When lacroixite (NaAlPO4F) (T = 600 K) is calculated with r²SCAN, the frequency below which phonons contribute 50% of κL is 147 1/cm and the frequency below which phonons contribute 90% of κL is 483 1/cm.

We ran r²SCAN on HoSeO3F (P2_1/c) (T = 300 K) and found that its frequency below which phonons contribute 50% of κL is 50 1/cm and its frequency below which phonons contribute 90% of κL is 146 1/cm.

We ran r²SCAN on SrGa2P4O14 (P-1) (T = 600 K) and found that its frequency below which phonons contribute 50% of κL is 93 1/cm and its frequency below which phonons contribute 90% of κL is 378 1/cm.

When filled skutterudite Fe4ThP12 (T = 300 K) is calculated with r²SCAN, the frequency below which phonons contribute 50% of κL is 167 1/cm and the frequency below which phonons contribute 90% of κL is 263 1/cm.

We ran r²SCAN on Al2S3 (R-3c) (T = 600 K) and found that its frequency below which phonons contribute 50% of κL is 116 1/cm and its frequency below which phonons contribute 90% of κL is 277 1/cm.

We ran r²SCAN on Sn2RuNiNb2 (I-42d) (T = 300 K) and found that its frequency below which phonons contribute 50% of κL is 68 1/cm and its frequency below which phonons contribute 90% of κL is 162 1/cm.

When Ta6S (C2/c) (at 300 K) is calculated with r²SCAN, the frequency below which phonons contribute 50% of κL is 49 1/cm and the frequency below which phonons contribute 90% of κL is 138 1/cm.

We ran r²SCAN on wurtz-stannite CdLi2GeO4 (T = 600 K) and found that its frequency below which phonons contribute 50% of κL is 53 1/cm and its frequency below which phonons contribute 90% of κL is 207 1/cm.

When BaTeS3 (Pnma) (T = 300 K) is calculated with r2SCAN+rVV10, the frequency below which phonons contribute 50% of κL is 33 1/cm and the frequency below which phonons contribute 90% of κL is 202 1/cm.

We ran r2SCAN+rVV10 on SnSe2 (Fd-3m) (T = 300 K) and found that its frequency below which phonons contribute 50% of κL is 33 1/cm and its frequency below which phonons contribute 90% of κL is 118 1/cm.

When weberite-type NbNd3O7 (Pnma) (T = 600 K) is calculated with r²SCAN, the frequency below which phonons contribute 50% of κL is 57 1/cm and the frequency below which phonons contribute 90% of κL is 316 1/cm.

We ran r2SCAN+U on (VO)2P2O7 (Pbcn) (at 300 K) and found that its frequency below which phonons contribute 50% of κL is 65 1/cm and its frequency below which phonons contribute 90% of κL is 201 1/cm.

We ran r2SCAN+rVV10 on CrW2Te2Se4 (Pc) (at 600 K) and found that its frequency below which phonons contribute 50% of κL is 63 1/cm and its frequency below which phonons contribute 90% of κL is 104 1/cm.

We ran r2SCAN+rVV10 on ordered GeSe0.875S0.125 (P-1) (T = 300 K) and found that its frequency below which phonons contribute 50% of κL is 40 1/cm and its frequency below which phonons contribute 90% of κL is 86 1/cm.

When K3HoP2O8 (P2_1/m) (T = 300 K) is calculated with r²SCAN, the frequency below which phonons contribute 50% of κL is 54 1/cm and the frequency below which phonons contribute 90% of κL is 177 1/cm.

We ran r²SCAN on beta-Sr2SiO4 (T = 300 K) and found that its frequency below which phonons contribute 50% of κL is 54 1/cm and its frequency below which phonons contribute 90% of κL is 243 1/cm.

We ran r2SCAN+U on Cr2SrF6 (C2/m) (T = 300 K) and found that its frequency below which phonons contribute 50% of κL is 49 1/cm and its frequency below which phonons contribute 90% of κL is 231 1/cm.

When CrAlLa3S7 (P2_1) (T = 300 K) is calculated with r²SCAN, the frequency below which phonons contribute 50% of κL is 31 1/cm and the frequency below which phonons contribute 90% of κL is 79 1/cm.

When Er2O2Se (P-3m1) (T = 300 K) is calculated with r²SCAN, the frequency below which phonons contribute 50% of κL is 84 1/cm and the frequency below which phonons contribute 90% of κL is 140 1/cm.

When Sn3Sr2O8 (P6_3mc) (T = 300 K) is calculated with r²SCAN, the frequency below which phonons contribute 50% of κL is 54 1/cm and the frequency below which phonons contribute 90% of κL is 156 1/cm.

When anti-PbCl2-type Rb2S (T = 300 K) is calculated with r2SCAN+rVV10, the frequency below which phonons contribute 50% of κL is 32 1/cm and the frequency below which phonons contribute 90% of κL is 95 1/cm.

We ran r²SCAN on TiSi2-type TiGe2 (T = 600 K) and found that its frequency below which phonons contribute 50% of κL is 76 1/cm and its frequency below which phonons contribute 90% of κL is 178 1/cm.

We ran r2SCAN+U on Mo3Ca2O8 (P6_3mc) (T = 300 K) and found that its frequency below which phonons contribute 50% of κL is 60 1/cm and its frequency below which phonons contribute 90% of κL is 174 1/cm.

When spinel Ga2MgO4 (T = 600 K) is calculated with r²SCAN, the frequency below which phonons contribute 50% of κL is 64 1/cm and the frequency below which phonons contribute 90% of κL is 164 1/cm.

We ran r²SCAN on Al2Ca2O5 (Fmmm) (T = 600 K) and found that its frequency below which phonons contribute 50% of κL is 90 1/cm and its frequency below which phonons contribute 90% of κL is 570 1/cm.

We ran r2SCAN+rVV10 on full-Heusler AuBa2Sb (T = 300 K) and found that its frequency below which phonons contribute 50% of κL is 49 1/cm and its frequency below which phonons contribute 90% of κL is 96 1/cm.

We ran r²SCAN on La2MnZnAs2O2 (P-4m2) (at 600 K) and found that its frequency below which phonons contribute 50% of κL is 62 1/cm and its frequency below which phonons contribute 90% of κL is 325 1/cm.

When V5Te4 (C2/m) (T = 600 K) is calculated with r²SCAN, the frequency below which phonons contribute 50% of κL is 51 1/cm and the frequency below which phonons contribute 90% of κL is 92 1/cm.

We ran r²SCAN on ZnGa2O4 (Imma) (at 600 K) and found that its frequency below which phonons contribute 50% of κL is 67 1/cm and its frequency below which phonons contribute 90% of κL is 193 1/cm.

When CaNi2Fe(PO4)3 (Imma) (at 600 K) is calculated with r2SCAN+U, the frequency below which phonons contribute 50% of κL is 65 1/cm and the frequency below which phonons contribute 90% of κL is 395 1/cm.

When rock-salt TaC (Fm-3m) (at 600 K) is calculated with r²SCAN, the frequency below which phonons contribute 50% of κL is 116 1/cm and the frequency below which phonons contribute 90% of κL is 154 1/cm.

When Sr3Te2S (P-3m1) (T = 600 K) is calculated with r2SCAN+rVV10, the frequency below which phonons contribute 50% of κL is 52 1/cm and the frequency below which phonons contribute 90% of κL is 104 1/cm.